Simulation summary

At the r²SCAN+U level, Fe3TiO6 (P1) shows a total magnetic moment of 4.0 μB/formula unit.